DFT results

[LDA] CuAg in Pmmn, No. 59: cell volume V = 54.99 Å³, number of formula units Z = 2
[PBE] ordered Hf0.5Zr0.5Si in P2_1/m, No. 11: volume of the unit cell = 139.8 Å³, number of atoms in the cell = 8
[SevenNet-0 (machine-learned potential)] MgZr2Au3 in P4/mmm, No. 123: unit cell volume (6 atoms) = 115.2 Å³
[SevenNet-0 (machine-learned potential)] CdZnS2 in P3m1: unit cell volume (4 atoms) = 92.46 Å³, volume per atom = 23.12 Å³
[r2SCAN+rVV10] YHf3S6 in I4_1/amd, No. 141: unit cell volume (80 atoms) = 1696 Å³
[r2SCAN+rVV10] CaPbCdO2ICl in Cm, No. 8: volume of the conventional unit cell = 318.1 Å³, number of atoms in the cell = 14
[HSE06] CaHF (calcium fluoride hydride) in P-43m, No. 215: cell volume V = 162.8 Å³, number of formula units Z = 4, volume per atom = 13.57 Å³
[PET-OMAD-S (machine-learned potential)] InGa2Al3P6 in Pmm2: unit cell volume (Z = 1) = 253.2 Å³
[r²SCAN] HgHf2Ti in P4/mmm, No. 123: volume of the unit cell (Z = 1) = 81.11 Å³, volume per atom = 20.28 Å³
[r²SCAN] Ti2C (dititanium carbide) in Pbcn, No. 60: volume of the unit cell = 156.2 Å³, number of formula units Z = 4, volume per atom = 13.02 Å³
[PBEsol] Sc6AsSe5 in C2/m, No. 12: conventional cell volume = 474.7 Å³, number of atoms in the cell = 24
[r2SCAN+SOC] Ge2Si in I4/mcm, No. 140: volume of the unit cell = 212.3 Å³, number of formula units Z = 4
[SevenNet-l3i5 (machine-learned potential)] double perovskite Ba2InSbO6: volume of the unit cell (Z = 4) = 592.4 Å³, volume per atom = 14.81 Å³
[MACE-MPA-0 (machine-learned potential)] Ti2Fe3Co2 in Cm, No. 8: cell volume V = 177.5 Å³, number of formula units Z = 2
[r²SCAN] YAu3Zn2 in P6_3/mmc, No. 194: unit cell volume (12 atoms) = 222.2 Å³
[r²SCAN] MgMoO4 (magnesium molybdate) in I4_1/a, No. 88: unit cell volume (Z = 4) = 261.7 Å³